Simulation summary

monoclinic Si2GeN4 in P21/m
functional: GGA-PBE
cell volume V (Z = 2): 159.6 Å³
volume per atom: 11.40 Å³

Pt8Ni2ZnHg in I4/mmm
functional: GGA-PBEsol
unit cell volume (24 atoms): 347.4 Å³

monoclinic Al4As3Sb in Cm
functional: MACE-MPA-0+D3(BJ) (machine-learned potential)
cell volume: 383.8 Å³
number of formula units Z: 2

lautite (CuAsS) in Pnma
functional: HSE06
cell volume: 235.8 Å³
number of formula units Z: 4

Mg2PtSn in P4/mmm
functional: GGA-PBEsol
conventional cell volume: 76.32 Å³
number of formula units Z: 1

hexagonal GaAlTe2 in P63mc
functional: r²SCAN+rVV10
cell volume V: 246.4 Å³
number of formula units Z: 2

orthorhombic Sc3Ir3Co3Al2In in Imm2
functional: HSE06
unit cell volume (Z = 2): 349.4 Å³

rhombohedral Ti4Ir2Co in R-3m
functional: r²SCAN+rVV10
unit cell volume (hexagonal axes): 331.3 Å³
number of formula units Z: 3
volume per atom: 15.78 Å³

BaLa2Rh3Si3 in Pmmn
functional: r²SCAN+rVV10
conventional cell volume (18 atoms): 399.6 Å³

L10 FePd in P4/mmm
functional: GGA-PBE
volume of the conventional unit cell (2 atoms): 27.69 Å³

rhombohedral BaHfN2 in R3m
functional: LDA
unit cell volume (hexagonal axes): 224.9 Å³
number of atoms in the cell: 12
volume per atom: 18.74 Å³

tetragonal TlAu4I5 in P-421m
functional: r²SCAN+rVV10
conventional cell volume: 662.0 Å³
number of formula units Z: 2